DFT results

SOGGA gives tetragonal NiTa$_{7}$ (P4/mmm) a unit cell volume (8 atoms) of 133.4 Å³.
PET-OMat-S (machine-learned potential) gives trigonal MgZn$_{5}$Se$_{3}$Te$_{3}$ (P3m1) a conventional cell volume of 326.6 Å³ and a number of formula units Z of 1.
r²SCAN+rVV10 predicts that monoclinic CsPS$_{4}$ (C2/m) has a unit cell volume of 689.3 Å³ and a number of atoms in the cell of 24.
HSE predicts that tetragonal Tl$_{6}$SeI$_{4}$ (P4/mnc) has a volume of the unit cell of 898.7 Å³ and a number of atoms in the cell of 22.
PBE+D3(BJ) predicts that orthorhombic AlB$_{5}$N$_{6}$ (Amm2) has a unit cell volume of 235.9 Å³ and a number of atoms in the cell of 24.
PET-OMat-S (machine-learned potential) predicts that LiAuH2 (R-3m) has a volume of the unit cell (hexagonal axes) of 128.7 Å³ and a number of atoms in the cell of 12.
r²SCAN+rVV10 predicts that tetragonal Y$_{5}$SbTe$_{4}$ (I4/m) has a unit cell volume (Z = 2) of 581.2 Å³.
GGA-PBE predicts that rock salt ZrC (Fm$\bar{3}$m) has a unit-cell volume (Z = 4) of 104.5 Å³ and a volume per atom of 13.06 Å³.